Within HSE06, Cl3 Cs2 I1 Sn1 [I4mm] is found to have a calculated minimum vertical gap between the valence and conduction bands of 2.05 eV, a calculated Eg^SOC of 1.87 eV and a calculated minimum direct band gap with spin-orbit coupling of 1.87 eV.
Rb2NpPuO6 [Fm-3m] was studied in r2SCAN shifted to the HSE06 gap, where its threshold energy for direct absorption of 10 per micrometer equals 3.58 eV, its absorption coefficient at 589 nm from direct transitions equals 0.00 per μm and its photovoltaic efficiency limit of a 0.5 μm film from direct optical transitions equals 3.8 %.
Mg1 O24 Rh3 S6 [R3] was studied in r2SCAN, where its single-crystal elastic constant C15 equals 5.6 GPa.
Be1 S5 Zn4 [I-4m2] was studied in r2SCAN, where its m*_DOS (electrons) equals 0.24 m0, its NC (300 K) equals 3e+18 cm⁻³, its ΔE to next CB equals 0.37 eV, its mh equals 0.72 m0, its hole DOS effective mass equals 1.5 m0 and its valence band effective density of states Nv at 300 K equals 4.6e+19 cm⁻³.